DFT results

| Crystal | Symmetry | System | Functional | Remark | Result |
|---|---|---|---|---|---|
| Au1 Ti1 Zn6 | P4/mmm, #123 | - | r2SCAN | - | mean Bader basin volume (Ti) 11.4 Å³; mean Bader basin volume (Au) 20.8 Å³; mean Bader basin volume (Zn) 14.2 Å³ |
| Pnma Nb2C(100) on I4/m Ba2CaWO6(101) | - | - | r2SCAN+rVV10 | this method failed a lab check: work of separation | work of separation 2.15 J/m² |
| Ca1 Ge1 O3 | P-1, #2 | Li on the Ca site, 2i site at (0.28, 0.89, 0.87) | r2SCAN with HSE06 band edges | - | emission width at 300 K (electron capture at charge 0) 0.80 eV |
| Fe4 Ga1 Ge3 | R3, #146 | - | r2SCAN | - | quadrupole coupling size (Ge) 37.3 MHz; highest NQR line (Ge) 6.21 MHz |